Simulation summary

At the r²SCAN level, K3Na3Sb2AsH3 [R3] shows a cell volume V (hexagonal axes, 36 atoms) of 998.7 Å³.
According to GGA-PBEsol, wurtzite GaAs has a unit cell volume of 90.75 Å³ and a number of formula units Z of 2.
According to r²SCAN, orthorhombic B1 C2 Ta3 [Pmmm] has a unit cell volume of 269.3 Å³ and a number of formula units Z of 4.
According to MACE-MPA-0+D3(BJ) (machine-learned potential), B1 AlN has a unit cell volume of 64.48 Å³ and a number of atoms in the cell of 8.
According to GGA-PBEsol, orthorhombic As7 B2 Ga1 In4 [Imm2] has a volume of the conventional unit cell (28 atoms) of 631.0 Å³.
According to rVV10, iridarsenite (IrAs2) [P2_1/c] has a unit cell volume (Z = 4) of 224.5 Å³.
According to HSE, trigonal Bi1 Cs1 F6 Hg1 [P312] has a unit cell volume (9 atoms) of 213.7 Å³.
According to r²SCAN, Pr2Si2S7 [P21/c] has a cell volume (44 atoms) of 1089 Å³.
According to PBE+D3, monoclinic B3 Ba6 Bi1 S12 [P2_1/c] has a unit cell volume of 2193 Å³, a number of formula units Z of 4 and a volume per atom of 24.92 Å³.
According to r²SCAN, tetragonal Ca4 Pb1 Te5 [I4/mmm] has a volume of the unit cell (20 atoms) of 661.3 Å³.
At the SevenNet-l3i5 (machine-learned potential) level, triclinic Fe1 Nb1 O6 V1 [P1] (remark: doubtful: it relaxed to a cell whose proportions differ from the given one's by over 8%) shows a cell volume (Z = 1) of 111.8 Å³.
At the GGA-PBEsol level, tetragonal Be1 Te3 [P-42_1m] shows a cell volume (Z = 2) of 232.5 Å³.
At the GGA-PBEsol level, tetragonal Mn2 Ni1 Si1 [I-4m2] (remark: doubtful) shows a unit cell volume of 86.54 Å³, a number of atoms in the cell of 8 and a volume per atom of 10.82 Å³.
According to GFN1-xTB (tight binding), Al4P3Sb [Cm] has a unit cell volume (16 atoms) of 355.0 Å³ and a volume per atom of 22.19 Å³.
According to GFN1-xTB (tight binding), rhombohedral As4 B1 Ga2 In1 [R3m] has a volume of the conventional unit cell (hexagonal axes, Z = 3) of 519.1 Å³ and a volume per atom of 21.63 Å³.
According to PBE+D3(BJ), cubic P4 Si3 [I-43d] has a unit cell volume of 499.5 Å³ and a number of atoms in the cell of 28.
According to r²SCAN, monoclinic Co5 F14 [C2] has a unit cell volume (Z = 2) of 523.3 Å³.
According to DFT-LDA, tetragonal C2 N1 Ti3 [I4/mmm] has a unit-cell volume of 113.7 Å³ and a number of formula units Z of 2.
According to r²SCAN+rVV10, trigonal Bi4 Se9 Y2 [P-3m1] has a cell volume of 433.5 Å³, a number of atoms in the cell of 15 and a volume per atom of 28.90 Å³.
According to r²SCAN, trigonal Ge1 N1 Ti1 V1 [P-3m1] has a volume of the unit cell (Z = 2) of 98.32 Å³.
According to r²SCAN, Fe3Al2Sn [P-3m1] has a unit cell volume of 82.78 Å³, a number of formula units Z of 1 and a volume per atom of 13.80 Å³.
According to PET-OMat-S (machine-learned potential), CuAu-ordered GaAlAs2 [P-4m2] has a conventional cell volume of 94.71 Å³ and a number of formula units Z of 1.
At the rigid-ion Morse (force field) level, GeTiO4 [Cmmm] shows a unit cell volume of 119.1 Å³ and a number of atoms in the cell of 12.
According to PET-MAD-S 1.6 (machine-learned potential), cubic Al1 Ga7 [Fm-3m] has a cell volume V of 555.0 Å³, a number of formula units Z of 4 and a volume per atom of 17.34 Å³.
According to PBEsol, at 300 K with vibrations, on the crystal relaxed again in that, scheelite-type BaWO4 [I4_1/a] has a unit cell volume of 399.8 Å³ and a number of formula units Z of 4.
According to HSE06+D3(BJ), monoclinic Hf1 Pt2 S2 Se4 [C2/m] has a conventional cell volume of 369.1 Å³ and a number of formula units Z of 2.
At the MACE-MPA-0 (machine-learned potential) level, Na2GeS3 [Cmc21] shows a unit-cell volume of 615.8 Å³ and a number of formula units Z of 4.
At the r²SCAN+SOC level, tetragonal Hf1 Zn1 [P4/mmm] shows a cell volume V of 35.16 Å³ and a number of atoms in the cell of 2.
According to r²SCAN, trigonal Bi1 O6 Pb1 Y1 [P312] has a volume of the conventional unit cell of 128.8 Å³ and a number of formula units Z of 1.
At the r²SCAN level, NbWCrN3 [P3m1] (remark: not the ground state; doubtful: the cells may be in different spin or electronic states, so their differences needn't come from the stated change) shows a conventional cell volume of 58.87 Å³ and a number of atoms in the cell of 6.
According to GGA-PBEsol, tetragonal ordered Ba0.5Sr0.5NbO3 [P4/mmm] has a volume of the conventional unit cell of 132.3 Å³ and a number of atoms in the cell of 10.
According to TM, tetragonal Ag1 Au2 Sn1 [I-4m2] has a volume of the conventional unit cell of 146.5 Å³, a number of atoms in the cell of 8 and a volume per atom of 18.31 Å³.